Simulation summary

Ta3B4 [Immm] by r2SCAN → plasma energy ħω_p 6.03 eV, RMS Fermi velocity 7.71 ×10⁵ m/s, ρλ 10.8 ×10⁻¹⁶ Ω m², smallest intraband plasma frequency 5.58 eV, highest plasma frequency ω_p in any direction 6.59 eV, ρλ product along the best axis 8.93 ×10⁻¹⁶ Ω m²